At the HSE06 level, a neutral Mg vacancy (site 1 of 3) in Mg3In2SnO8 (Cm) (28-atom cell, from the pure elements) shows an E_form of 8.84 eV. According to r2SCAN+rVV10, Th₂CoBr₂ (#12) has a DOS(E_F) (with SOC) of 0.55 per eV per atom. At the r2SCAN+U level, NpNaK₂F₆ (#14) shows a μ_Np of 3.43 μ_B. According to EAM (force field), Cu₂PtFe (#119) (remark: without LO-TO splitting) has a highest Γ-point phonon frequency of 271 cm^-1. According to r²SCAN, a Co₂FeMn(110) slab (#123) has a surface energy γ of 2.55 J m⁻². According to r²SCAN, Hf2FeSi (Cmcm) has a modulus of the Fe atomic spin moment with SO coupling of 1.42 μ_B and a net spin moment with SOC of 0.70 μB per formula unit. At the r2SCAN+U level, double perovskite Ti₂FeCaO₆ shows a total magnetic moment per atom of 0.40 Bohr magnetons per atom. At the r²SCAN level, AgZrSnS4 (Imma) shows a CIELAB lightness of 58, a CIELAB a* of 2, a yellowness (b*) of -7 and a C*_ab of 7. At the r²SCAN level, In₃Pd₂Co₄Zr₂Li (#71) shows a cell volume per atom of 15.8 Å^3/atom. At the r²SCAN level, Pt₂ErSi (#62) (remark: metallic, and in good metals electrons carry most of the heat) shows a Pugh's ratio B/G of 2.70, a longitudinal sound velocity of 4.17 km/s, a shear-wave speed c_s of 2.07 km/s, an average speed of sound of 2.33 km/s, a characteristic Debye temperature Θ of 269 K and a minimum lattice contribution to the thermal conductivity of 0.70 W/mK. According to r²SCAN, the (N_O + N_O) complex in anatase (titanium dioxide) (remark: a level of N_O–N_O may be missing) has a metastable (−/2−) defect level above the top of the valence band of 1.17 eV. At the r²SCAN level, Pa₃Sc₃LiS₈ (#166) shows a V_zz at the Li nucleus of 0.00 ×10²¹ V/m², a V_zz at the Sc nucleus of -0.45 ×10²¹ V/m², an electric field gradient asymmetry η at the scandium nucleus of 0.50, a magnitude of the Sc quadrupole coupling constant of 2.41 MHz and a frequency of the uppermost Sc NQR line of 0.503 MHz. According to r2SCAN+U+rVV10, FeSeCl₇ (#1) has a maximum on-site magnetic moment of 3.87 μ_B, a saturation magnetization of 0.00 T and a FM stabilisation energy against the most favourable competing order of -2 meV per magnetic atom. According to r2SCAN+rVV10, non-crystalline Ca–Al–Si–O (16.4 at.% Ca, 13.6 at.% Al, 11.1 at.% Si and 58.9 at.% O) (remark: a learned potential made the glass) has a phonon heat capacity C_v(500 K) in the harmonic approximation of 0.924 kJ/(kg K) and a phonon heat capacity C_v(600 K) in the harmonic approximation of 0.968 kJ/(kg K). At the r²SCAN level, Al₂GaP₃ (#9) shows a single-crystal elastic constant C46 of -14.9 GPa. At the r2SCAN shifted to the HSE06 gap level, KTe₂O₆ (#12) shows a refractive index n at 589 nm for polarisation normal to (100) of 1.95, a refractive index n_b at 589 nm of 2.04 and a n (E ∥ c, λ = 589 nm) of 2.08. At the LDA level, the Cd_Ta defect in monoclinic lanthanum tantalate (1 out of 4) (remark: doubtful: it includes the strain energy of another functional's geometry) shows an energy of substitution of 12.45 eV. According to SevenNet-0 (machine-learned potential), NiAg₉Ta₂ (#123) (remark: doubtful: it relaxed to a cell whose proportions differ from the given one's by over 8%; without LO-TO splitting) has a highest Γ-point phonon frequency of 168 cm^-1. According to HSE06, a random alloy of Ga₀.₂₅₅Al₀.₇₄₅As (#216) has a calculated band gap including spin-orbit coupling of 1.98 eV, a calculated direct band gap of 2.39 eV and a calculated band-gap bowing of 0.06 eV. At the r2SCAN+rVV10 with HSE06 band edges level, F-43m GaP(110) on P3121 GeO2(10-10) shows a valence band offset of the film with respect to the substrate of 2.82 eV and a conduction band offset of the film with respect to the substrate of -0.40 eV. According to HSE06, AgRbC₂ (#131) (at the lattice parameters of CsAgC₂) has a calculated band-gap energy of 3.93 eV. According to HSE06+D3(BJ), C2H5N3O3 (Cc) (at 3 GPa) has a calculated band-gap energy of 4.55 eV. At the r2SCAN+rVV10 level, P63/mmc Lu(0001) on P21/c La2SiO5(10-1) (remark: this method failed a lab check: work of separation) shows a work of separation W_sep of 1.49 J m⁻². According to r²SCAN, PbC4O4 (I41/amd) has a calculated band-gap energy of 3.38 eV. At the r2SCAN+rVV10 level, non-crystalline La–Al–Hf–O–N (21.3 at.% La, 17.1 at.% Al, 4.3 at.% Hf, 39.5 at.% O and 17.8 at.% N) (remark: a learned potential made the glass; this method failed its lab check; its conductivities tend to be low) shows a harmonic (Allen-Feldman) thermal conductivity at 100 K of 0.373 W/mK, a harmonic (Allen-Feldman) thermal conductivity at 150 K of 0.513 W/mK, a harmonic (Allen-Feldman) thermal conductivity at 200 K of 0.615 W/mK, a harmonic (Allen-Feldman) thermal conductivity at 250 K of 0.687 W/mK, a harmonic (Allen-Feldman) thermal conductivity at 400 K of 0.800 W/mK and a harmonic (Allen-Feldman) thermal conductivity at 500 K of 0.835 W/mK. At the PBEsol level, Pd2Al (Pnma) shows a lattice parameter a of 5.380 Å, a cell parameter along the b axis of 4.067 Å and a unit-cell edge length c of 7.751 Å. According to r²SCAN, Tb₂BaO₄ (#62) has a mean Bader effective charge Q_B of Ba of 1.51 e, a mean Bader effective charge Q_B of Tb of 2.14 e and a mean Bader effective charge Q_B of O of -1.45 e. At the HSE06 with spin–orbit coupling level, electrons in barium zinc oxysulfide (#63) shows a highest power factor normalised by the relaxation time at 600 K with a Seebeck coefficient of magnitude no less than 100 microvolts per K of 11 ×10¹⁰ W/(m K² s). According to r2SCAN+rVV10, C₃H₃NOS₂ (#14) has a number of electrons in occupied 2p states per N atom of 3.7, an occupied N 2p band center relative to the valence band maximum of -6.75 eV, a number of electrons in occupied 3p states per S atom of 4.0 and an occupied S 3p band center relative to the valence band maximum of -2.15 eV. At the r²SCAN level, AlZr₄Ge (#124) shows a plasma frequency of 3.45 eV, a square root of the mean-square Fermi velocity of 3.59 ×10⁵ m/s, a ρ·λ of 15.8 ×10⁻¹⁶ Ω m², a smallest principal plasma frequency of 3.11 eV, a ħω_p (max) of 4.06 eV and an electrical resistivity times electron mean free path (ρ·λ) for transport along the best axis of 12.6 ×10⁻¹⁶ Ω m². According to PBEsol, GePbC (#109) (remark: doubtful: the cell's symmetry or starting geometry may have kept it from a lower structure) has a crystallographic density D_x of 8.059 g/cm^3, a mean distance to the closest neighbouring atom of 2.095 Å, a lattice parameter a of 3.402 Å, a unit-cell edge length c of 20.78 Å and a mean bond length at the Pb site for 2-fold coordination of 2.362 Å. At the HSE06 level, WTa₅N₆ (#174) shows a DOS within ~0.4 eV of E_F of 0.220 states/eV per atom.